Within r²SCAN, Y3IrAl3SnGe [No. 174] is found to have a CIE L* of 75, a CIELAB a* (+ red, − green) of 0.00, a CIELAB yellow-blue coordinate b* of 0.00 and a CIE 1976 a,b chroma of 0.00.
Na4Ag [No. 88] was studied in r²SCAN, where its CIE L* equals 94, its CIELAB a* (+ red, − green) equals 0.00, its CIELAB yellow-blue coordinate b* equals 6 and its CIE 1976 a,b chroma equals 6.
Ti2TaZnC [No. 123] was studied in r²SCAN, where its CIE L* equals 78, its CIELAB a* (+ red, − green) equals 1, its CIELAB yellow-blue coordinate b* equals -5 and its CIE 1976 a,b chroma equals 5.
Within r²SCAN, Y2PtSi [No. 11] is found to have a CIE L* of 77, a CIELAB a* (+ red, − green) of 0.00, a CIELAB yellow-blue coordinate b* of 10 and a CIE 1976 a,b chroma of 10.
CuGa2 [I4/mcm] was studied in r²SCAN, where its CIE L* equals 90, its CIELAB a* (+ red, − green) equals -3, its CIELAB yellow-blue coordinate b* equals -2 and its CIE 1976 a,b chroma equals 4.
Within r²SCAN, Mg2IrIn [P4/mmm] is found to have a CIE L* of 85, a CIELAB a* (+ red, − green) of -1, a CIELAB yellow-blue coordinate b* of 7 and a CIE 1976 a,b chroma of 7.
Within r²SCAN, Ca2Pt4CuP3 [No. 115] is found to have a CIE L* of 73, a CIELAB a* (+ red, − green) of 0.00, a CIELAB yellow-blue coordinate b* of 1 and a CIE 1976 a,b chroma of 1.
Within r²SCAN, Sr3Ga2Al4 [No. 12] is found to have a CIE L* of 81, a CIELAB a* (+ red, − green) of -2, a CIELAB yellow-blue coordinate b* of 0.00 and a CIE 1976 a,b chroma of 2.
Within r2SCAN+U, VMo2O6 [No. 136] is found to have a CIE L* of 43, a CIELAB a* (+ red, − green) of 6, a CIELAB yellow-blue coordinate b* of -7 and a CIE 1976 a,b chroma of 9.
Within r²SCAN, CaPd4P2 [No. 136] is found to have a CIE L* of 79, a CIELAB a* (+ red, − green) of 1, a CIELAB yellow-blue coordinate b* of 7 and a CIE 1976 a,b chroma of 7.
Within r²SCAN, ScMg2In [No. 38] is found to have a CIE L* of 80, a CIELAB a* (+ red, − green) of 0.00, a CIELAB yellow-blue coordinate b* of 5 and a CIE 1976 a,b chroma of 5.
Within r²SCAN, Ti2Ni2Pd2InAl [No. 115] is found to have a CIE L* of 75, a CIELAB a* (+ red, − green) of 1, a CIELAB yellow-blue coordinate b* of -2 and a CIE 1976 a,b chroma of 2.
Within r²SCAN, CaCu2 [No. 12] is found to have a CIE L* of 79, a CIELAB a* (+ red, − green) of 3, a CIELAB yellow-blue coordinate b* of 5 and a CIE 1976 a,b chroma of 6.
ZrTa2Ir9 [P4/mmm] was studied in r²SCAN, where its CIE L* equals 78, its CIELAB a* (+ red, − green) equals -3, its CIELAB yellow-blue coordinate b* equals -4 and its CIE 1976 a,b chroma equals 5.
Rb2KZnF6 [No. 87] was studied in r²SCAN, where its CIE L* equals 30, its CIELAB a* (+ red, − green) equals 12, its CIELAB yellow-blue coordinate b* equals -38 and its CIE 1976 a,b chroma equals 39.
GdMg2Ag [No. 225] was studied in r²SCAN, where its CIE L* equals 75, its CIELAB a* (+ red, − green) equals 3, its CIELAB yellow-blue coordinate b* equals -4 and its CIE 1976 a,b chroma equals 5.
Within r²SCAN, La8PtZn2 [No. 12] is found to have a CIE L* of 86, a CIELAB a* (+ red, − green) of -1, a CIELAB yellow-blue coordinate b* of 2 and a CIE 1976 a,b chroma of 2.
Within r²SCAN, Y2ScIn2 [No. 71] is found to have a CIE L* of 72, a CIELAB a* (+ red, − green) of 5, a CIELAB yellow-blue coordinate b* of 8 and a CIE 1976 a,b chroma of 10.
Mg2Pd2Zn3 [No. 12] was studied in r²SCAN, where its CIE L* equals 81, its CIELAB a* (+ red, − green) equals 2, its CIELAB yellow-blue coordinate b* equals 3 and its CIE 1976 a,b chroma equals 3.
SrPdZn3 [No. 63] was studied in r²SCAN, where its CIE L* equals 90, its CIELAB a* (+ red, − green) equals -1, its CIELAB yellow-blue coordinate b* equals 5 and its CIE 1976 a,b chroma equals 5.
Within r²SCAN, Yb2Co12P7 [No. 174] is found to have a CIE L* of 77, a CIELAB a* (+ red, − green) of 1, a CIELAB yellow-blue coordinate b* of 3 and a CIE 1976 a,b chroma of 3.
Within r²SCAN, Zr2TaPt [No. 123] is found to have a CIE L* of 83, a CIELAB a* (+ red, − green) of -2, a CIELAB yellow-blue coordinate b* of 6 and a CIE 1976 a,b chroma of 6.
LaRh5Sb2 [No. 71] was studied in r²SCAN, where its CIE L* equals 82, its CIELAB a* (+ red, − green) equals 0.00, its CIELAB yellow-blue coordinate b* equals 7 and its CIE 1976 a,b chroma equals 7.
Within r2SCAN+rVV10, La4GeSbSe2 [P2/m] is found to have a CIE L* of 62, a CIELAB a* (+ red, − green) of -1, a CIELAB yellow-blue coordinate b* of -3 and a CIE 1976 a,b chroma of 3.